Calculated properties

When ZnCrO2 in #65 is calculated with GGA-PBEsol, the density is 5.947 g/cm3, the mean nearest-neighbour (NN) spacing is 2.027 Å, the a-axis length is 5.629 Å, the cell parameter along the b axis is 10.16 Å, the lattice parameter c is 2.917 Å and the mean Cr-site bond distance (CN = 6) is 2.198 Å. When ScIrSi in #62 is calculated with HSE06 + spin-orbit coupling, the Sc (undoped, 300 K) is 52 μV K⁻¹, the Sc (undoped, 600 K) is 73 μV K⁻¹ and the Sc (undoped, 900 K) is 79 μV K⁻¹. We ran r²SCAN+U on the SrCrF6(010) surface in #12 (outermost layer 2 F, subsurface SrCrF2) and found that its lowest empty surface level below the bottom of the conduction band is 0.17 eV and its tensile surface stress τ averaged over in-plane directions is 1.1 N/m. We ran GGA-PBEsol on chromium aluminum carbide MAX phase and found that its volume is 11 Å^3/atom. When TiCrSn2O8 in #71 is calculated with PET-OMat-S (machine-learned potential), the min. optical phonon freq. at Γ (imag. as negative) is -108.2 cm-1. When a sheet of ZrPt2S2Se4 in Cm (4 layers) is calculated with HSE06+D3, the energy of cleavage is 0.3 J m⁻². When Pb2ScSbO6 (lead scandium antimonate) in #205 is calculated with r²SCAN, the net spin moment is 0.0 μB per atom. When La4Zn4Al3In in Pm is calculated with N12, the density of states N(E) averaged over approximately EF ± 0.4 eV is 0.684 states/eV per atom. When La2CuAuIn2Ga4 in #25 (1 + 1 superlattice) is calculated with r²SCAN, the mean nearest-neighbour (NN) distance of gold for a coordination number of 5 is 2.636 Å. We ran HSE on KAuI2 (potassium diiodoaurate) in #194 and found that its theoretical min. direct gap is 4.103 eV. We ran HSE on BiAlO3 in #160 and found that its electronic part of the relative permittivity (εel) is 5.09, its index of refraction (n) is 2.26, its birefringence Δn is 0.055, its below-gap reflectance is 0.149 and its electronic polarizability is 7.72 Å³ per formula unit. We ran r²SCAN on FeCo4Ni8 in #12 and found that its elastic constant C44 is 162 GPa, its elastic constant C55 is 92.0 GPa, its elastic constant C66 is 154 GPa, its elastic constant C15 is 31.5 GPa, its elastic constant C25 is 5.7 GPa and its elastic constant C35 is -40.3 GPa. We ran DFT-LDA on MgTl2SiS4 in #121 and found that its theoretical bandgap is 0.6 eV. We ran GGA-PBEsol on Ag2ZnSiS2Se2 in #42 and found that its conduction-band effective mass is 0.13 m_e. When PdPtSi2 in #26 is calculated with r²SCAN, the electrical resistivity at 300 K is 21 μΩ cm. When a (010)-oriented surface of CsEuBr3 (cesium europium bromide) in #62 (outermost layer Br, subsurface Eu, from the bulk band edges) is calculated with r²SCAN+rVV10, the surface IP is 3.0 eV.